Computed values

Ba2AlWO6 in No. 139 by r²SCAN+U -> hull distance 73 meV per atom, density 7.67 g/cm^3
C11H12N2O2 in No. 2 by r²SCAN+rVV10 -> hull distance 145 meV per atom, cohesive energy (E_coh) 4.97 eV/atom, density 1.46 g/cm^3
GaOF in P41212 by DFT (r2SCAN) -> hull distance 14 meV per atom, cohesive energy (E_coh) 4.62 eV/atom, density 5.20 g/cm^3
InSnF3 in No. 36 by r²SCAN+rVV10 -> hull distance 116 meV per atom, cohesive energy (E_coh) 3.91 eV/atom, density 5.27 g/cm^3, ΔE_f with SOC -2.147 eV/atom
BaPbBe2F8 in C2/m by DFT (r2SCAN) -> hull distance 59 meV per atom, cohesive energy (E_coh) 5.07 eV/atom, density 4.80 g/cm^3, ΔE_f with SOC -3.411 eV/atom
Ba8AsP3I4 in No. 166 by r²SCAN+rVV10 -> hull distance 1 meV per atom, cohesive energy (E_coh) 4.05 eV/atom, density 4.58 g/cm^3, ΔE_f with SOC -1.716 eV/atom
NaTl2SbS4 in No. 31 by r²SCAN+rVV10 -> hull distance 64 meV per atom, cohesive energy (E_coh) 3.13 eV/atom, density 4.72 g/cm^3, ΔE_f with SOC -0.471 eV/atom
BaLa2Co3O9 in No. 2 by r²SCAN+U -> hull distance 37 meV per atom, density 6.80 g/cm^3
K3ScSi2O7 in No. 194 by DFT (r2SCAN) -> hull distance 0.0 meV per atom, cohesive energy (E_coh) 5.67 eV/atom, density 2.93 g/cm^3
CuAuSe4 in P21/m by DFT (r2SCAN) -> hull distance 0.0 meV per atom, cohesive energy (E_coh) 3.02 eV/atom, density 7.06 g/cm^3, ΔE_f with SOC -0.119 eV/atom
C5H3ClCuNS in No. 14 by r²SCAN+rVV10 -> hull distance 314 meV per atom, cohesive energy (E_coh) 4.93 eV/atom, density 2.44 g/cm^3
FrH2Cl3 in C2/c by r²SCAN+rVV10 -> hull distance 0.0 meV per atom, density 3.76 g/cm^3, ΔE_f with SOC -1.225 eV/atom
Ni2Fe3Cr(PO4)6 in No. 146 by r²SCAN+U -> hull distance 42 meV per atom, density 3.54 g/cm^3
C13H16FNO in No. 4 by r²SCAN+rVV10 -> hull distance 151 meV per atom, cohesive energy (E_coh) 4.80 eV/atom, density 1.37 g/cm^3
NaVTeO6 in No. 163 by DFT (r2SCAN) -> hull distance 39 meV per atom, cohesive energy (E_coh) 4.56 eV/atom, density 4.34 g/cm^3, ΔE_f with SOC -1.767 eV/atom
RbHgV2Br8 in C2/m by r²SCAN+U+rVV10 -> hull distance 174 meV per atom, density 4.23 g/cm^3, ΔE_f with SOC -0.954 eV/atom